Formula  Symmetry  Theory  Result
Li2HgBr4  I-4, no. 82  r2SCAN+rVV10 shifted to the HSE06 gap  refractive index at 589 nm (E ⊥ c) 1.94; refractive index at 589 nm for light polarized along c 1.95
AgTcF5  C2/c  r2SCAN shifted to the HSE06 gap  589 nm refractive index for polarization 7° off the c-axis 1.66; real part of the refractive index for E ∥ b at 589 nm 1.76; principal refractive index at 589 nm (axis close to the bc-plane normal) 1.79
PbMnTeO6  P312, no. 149  r2SCAN+U shifted to the HSE06 gap  refractive index at 589 nm (E ⊥ c) 2.35; refractive index at 589 nm for light polarized along c 2.29
Ba3LaInSe6  R-3c  r2SCAN+rVV10 shifted to the HSE06 gap  refractive index at 589 nm (E ⊥ c) 2.67; refractive index at 589 nm for light polarized along c 2.77
LiMgMoF6  P-31c, no. 163  r2SCAN+U shifted to the HSE06 gap  refractive index at 589 nm (E ⊥ c) 1.58; refractive index at 589 nm for light polarized along c 1.55
In4SnSe8  R3m, no. 160  r2SCAN+rVV10 shifted to the HSE06 gap  refractive index at 589 nm (E ⊥ c) 3.10; refractive index at 589 nm for light polarized along c 3.16
Ba3Cr2NpO9  P-3m1, no. 164  r2SCAN+U shifted to the HSE06 gap  refractive index at 589 nm (E ⊥ c) 2.38; refractive index at 589 nm for light polarized along c 2.45
Li2VO2(PO4)  Pna21, no. 33  r2SCAN shifted to the HSE06 gap  refractive index n along [100] at λ = 589 nm 1.89; real part of the refractive index for E ∥ b at 589 nm 1.96; refractive index at 589 nm for light polarized along c 1.89
Tl2CoCl4  P21/m, no. 11  r2SCAN+U+rVV10 shifted to the HSE06 gap  real part of the refractive index for E ∥ b at 589 nm 1.97; principal refractive index at 589 nm (axis close to the bc-plane normal) 2.00; 589 nm refractive index for polarization 3° off the c-axis 2.03
C5H6ClN3O  Pnma  r2SCAN+rVV10 shifted to the HSE06 gap  refractive index n along [100] at λ = 589 nm 1.77; real part of the refractive index for E ∥ b at 589 nm 1.50; refractive index at 589 nm for light polarized along c 1.84
NaLiPbBr4  Imma, no. 74  r2SCAN+rVV10 shifted to the HSE06 gap  refractive index n along [100] at λ = 589 nm 1.99; real part of the refractive index for E ∥ b at 589 nm 2.00; refractive index at 589 nm for light polarized along c 2.02
C20H24CuN18O8  P-1  r2SCAN+rVV10 shifted to the HSE06 gap  refractive index n at 14° from [100] (λ = 589 nm) 1.61; real part of the refractive index at 589 nm with the electric field 44° off the b axis 1.71; 589 nm refractive index for polarization 30° off the c-axis 1.74
Na2SnGeP2  P3m1  r2SCAN+rVV10 shifted to the HSE06 gap  refractive index at 589 nm (E ⊥ c) 3.82; refractive index at 589 nm for light polarized along c 3.35
Sr4NpN5  I4, no. 79  r2SCAN shifted to the HSE06 gap  refractive index at 589 nm (E ⊥ c) 2.63; refractive index at 589 nm for light polarized along c 2.50
Y2OTe2  C2/m, no. 12  r2SCAN+rVV10 shifted to the HSE06 gap  real part of the refractive index for E ∥ b at 589 nm 2.87; 589 nm refractive index for polarization 5° off the c-axis 3.13; principal refractive index at 589 nm (axis close to the bc-plane normal) 3.34